First-principles data

We ran MACE-MPA-0 (machine-learned potential) on Al2 As4 B1 In1 [P3m1] and found that its cell volume V is 182.0 Å³ and its number of atoms in the cell is 8.
We ran DFT (r2SCAN) on K1 Mo3 S3 [P6₃/m] and found that its unit cell volume (14 atoms) is 300.3 Å³.
We ran DFT (r2SCAN) on Nd2Tb4O8(O2) [P2/m] and found that its cell volume (Z = 2) is 451.2 Å³.
We ran vdW-DF3-opt1 on Ba1 S2 Sc2 Se2 [Cccm] and found that its volume of the conventional unit cell is 811.4 Å³ and its number of atoms in the cell is 28.
When Ga2SbP [I-42d] is calculated with hybrid DFT (HSE06), the unit cell volume (16 atoms) is 387.7 Å³ and the volume per atom is 24.23 Å³.
We ran DFT (r2SCAN) on Ga2 Ho3 Mn3 Si1 [P6̄2m] and found that its cell volume V (Z = 1) is 176.9 Å³.
When Fe5 Mn2 Ti1 [I4/mmm] is calculated with DFT (LDA) (remark: doubtful), the cell volume V (Z = 2) is 166.6 Å³ and the volume per atom is 10.41 Å³.
We ran hybrid DFT (HSE06) on hexagonal InGaO₃ and found that its cell volume V (10 atoms) is 114.8 Å³.
When Li1 Pt2 Se3 [P3̄m1] is calculated with vdW-DF-cx, the cell volume (12 atoms) is 242.2 Å³.
When Ca1 Ni5 [P6/mmm] is calculated with DFT-PBEsol, the conventional cell volume (6 atoms) is 79.18 Å³.
We ran mBEEF on B19 VPt and found that its unit cell volume (Z = 2) is 54.66 Å³.
We ran DFT (r2SCAN) on Al1 F4 In1 [C2/c] and found that its conventional cell volume is 321.8 Å³ and its number of atoms in the cell is 24.